DFT results

compound  symmetry  method  result  observed
Ca6La6O3(BO3)8  Cm, monoclinic  HSE06  computed least direct gap 6.23 eV  -
AlMoO4 (aluminum molybdenum oxide)  C2/m, monoclinic  LDA  magnetic moment 0.00 μB per atom  -
intermetallic TiCd  P4/nmm, tetragonal  PBEsol  lattice constant a 2.857 Å; lattice constant c 8.912 Å; density 7.318 g/cm³; mean distance to the nearest neighbour 2.833 Å  a = 2.904 Å (TiCu type (B11))
HfZrNi  Fmmm  r2SCAN  width of the hyperbolic range of photon energy 0.00 eV; chroma C* 5; lightness L* 82; redness a* 1; yellowness b* 5; least plasma energy over polarisations 2.62 eV  -